Simulation summary

Compound & Symmetry & Functional & Result \\
\hline
Co1 Mn1 O4 Rb1 & P21/m, no. 11 & r²SCAN+U & unit cell volume (Z = 2) 184.9 Å³ \\
K2Sr2CuO2F4 & I4/mmm & r2SCAN & unit cell volume 351.6 Å³; number of formula units Z 2; volume per atom 15.98 Å³ \\